DFT results

Tl2SeSO5 in P1, no. 1 by DFT-r2SCAN => softest optical mode frequency at q = 0 (negative if unstable) 28.49 cm^-1
Pt2Sm5Te2 in Cmce, no. 64 by Boltzmann equation in r2SCAN => relative coherence contribution to the lattice thermal conductivity at 300 K (BTE, r2SCAN) 24.10 %, mean relative phonon linewidth at 300 K (BTE, r2SCAN) 3.14 %
Ag2W2O7 in P-1 by DFT-HSE06 => calculated smallest valence-to-conduction band separation at the same k-point 2.94 eV, calculated E_gap with SO coupling 2.83 eV
In2MgS4 in P2/m, no. 10 by r2SCAN+rVV10 => net magnetic moment μ 0.00 Bohr magnetons per atom
In3Sc3BN7 in R3m, no. 160 by DFT-r2SCAN (remark: doubtful) => harmonic mean of the directional hole effective masses 1.557 m_0
Al7Co2Fe2 in C2/m, no. 12 by PBEsol+DMFT at 600 K with a fixed double counting => proportion of states on the magnetic ions at the poorer edge of the DMFT band gap, defined as 0 if the gap is absent or set by a broad band 0.00 %, average long-lived magnetic moment of the Fe atoms from DMFT 0.68 Bohr magnetons
Y2LiCsS4 in Cmcm, no. 63 by r2SCAN+rVV10 shifted to the HSE06 gap => direct absorption onset at α = 1 μm⁻¹ 3.31 eV, calculated absorption onset energy minus bandgap 0.43 eV, direct absorption onset at α = 10 μm⁻¹ 3.90 eV, direct contribution to the absorption coefficient at 589 nm 0.00 per μm, ideal solar conversion efficiency of a 0.5 micron thick PV cell without phonon-assisted absorption 2.1 %
Sn2ZrHf3C2 in P3m1, no. 156 by DFT-r2SCAN => Drude plasma frequency 5.00 eV, Fermi-surface rms average of v_F 6.59 ×10⁵ m/s, electrical resistivity times electron MFP 14.6 ×10⁻¹⁶ Ω m², minimum plasma energy ħω_p 3.24 eV, Drude plasma energy (maximum over directions) 5.68 eV, resistivity scaling figure of merit ρλ for the best axis 12.0 ×10⁻¹⁶ Ω m²
TiRhPd2 in P4/mmm by DFT-r2SCAN => average volume per atom 14.5 Å3/atom
Ga4Co2Mg2SrBa in P4/mmm, no. 123, (1+1) SL by DFT-r2SCAN => average volume per atom 21.1 Å3/atom
Y3Ge7 in Cmmm by DFT-r2SCAN => density ρ 6.22 g cm⁻³, atomization energy per atom 4.48 eV per atom, DOS(E_F) 0.289 per eV per atom
orthorhombic Y3TaO7(010)/orthorhombic Bi2TeO6(010) junction by r2SCAN+rVV10 => work of separation W_sep 1.62 J/m², closest atomic contact across the interface 2.11 Å, interface dipole -0.202 eV
UCs3F8 in P6_3mc, no. 186 by r2SCAN+U => conduction-band density-of-states effective mass 30 m_0, effective density of states in the conduction band at 300 K 4e+21 cm^-3, energy difference from the first conduction band to the next with the same spin 0.00 eV, exchange splitting between the conduction band minima of the two spin channels 0.29 eV, valence band DOS mass 20 m_0, N_v at 300 K 2.2e+21 cm^-3
NaSe2F2 in C2/m, no. 12 by r2SCAN+rVV10 => formation energy from the elements -1.41 eV per atom
MoPd9Zn2 in P4/mmm by DFT-r2SCAN => maximum ρλ over the transport axes 29.4 ×10⁻¹⁶ Ω m²
CuPdCaGe2 in I-4m2, no. 119 by DFT-r2SCAN => ħω_p (intraband, unscreened) 5.74 eV, lowest principal unscreened plasma frequency 5.33 eV, lowest plasmon energy 14.08 eV, −Re(ε)/Im(ε) at a wavelength of 633 nm 0.40, solar absorptance at zero transmittance 40 %, visible light transmission (VLT) through a 10 nm film 50 %
hexagonal La2O3, C-for-La substitution (C_La) by DFT-HSE06 (remark: C_La(-5) may not be converged; C_La can rearrange into a lower defect; the host may rearrange around C_La(-5); the host may rearrange around C_La(-4)) => (4-/5-) charge transition level above the VBM 4.39 eV, (4-/5-) charge transition level below the CBM 0.91 eV
Cd5ZnS6 in P3m1 by Stillinger-Weber (force field) => average volume per atom 23.9 Å3/atom
V2Rh5Ir in Amm2 by DFT-r2SCAN => ħω_p (intraband, unscreened) 4.97 eV, lowest principal unscreened plasma frequency 4.87 eV, lowest plasmon energy 10.28 eV, solar absorptance at zero transmittance 31 %, visible light transmission (VLT) through a 10 nm film 5 %, width of the energy range where the principal components of Re ε differ in sign 0.00 eV
Ga8Rh5IrLa4Mg2 in Fmm2, no. 42 by DFT-r2SCAN => density ρ 7.926 g cm⁻³, mean NN distance 2.678 Å, unit-cell parameter a 8.201 Å, lattice constant b 8.546 Å, lattice parameter c 22.34 Å, mean bond length at the Ir site for 5-fold coordination 2.553 Å
PbSnTe2 in R-3m, holes by r2SCAN + spin-orbit coupling (remark: The undoped crystal's own electrons and holes change the coefficient by 10 μV/K or more up to 10¹⁸ per cm³ at 300 K, up to 10¹⁹ at 600 K and up to 10²⁰ at 900 K, and the second set's often at heavier doping and lower temperature too. Those values hang on the gap, and on giving electrons and holes the same relaxation time. r2SCAN usually makes a gap too narrow. HSE06 gives these bands a gap of 0.06 eV) => Seebeck coefficient at 900 K and a carrier concentration of 1e+18 cm⁻³ 44 μV/K, Seebeck coefficient at 900 K and a carrier concentration of 1e+19 cm⁻³ 101 μV/K, Seebeck coefficient at 900 K and a carrier concentration of 1e+20 cm⁻³ 230 μV/K, Seebeck coefficient at 900 K and a carrier concentration of 1e+21 cm⁻³ 109 μV/K
CdHg2S3 in Cmc2_1, no. 36 by r2SCAN+rVV10 => shear modulus G 14.1 GPa, modulus of elasticity 39.3 GPa, transverse contraction ratio 0.39, density ρ 6.64 g cm⁻³, B 61.9 GPa, universal anisotropy index (5G_V/G_R + K_V/K_R − 6) 0.28
TlKCs2Cl4 in P2/m, no. 10 by r2SCAN+rVV10 => ⟨V_Bader⟩(Cs) 38.9 Å³, ⟨V_Bader⟩(K) 22.1 Å³, ⟨V_Bader⟩(Tl) 33.3 Å³, ⟨V_Bader⟩(Cl) 37.6 Å³
a-Ta18.6Y10.9Zr2.6O67.9 by r2SCAN+rVV10 (remark: a learned potential made the glass) => specific heat capacity in the harmonic approximation at 500 K 0.392 kJ/(kg K), specific heat capacity in the harmonic approximation at 600 K 0.405 kJ/(kg K)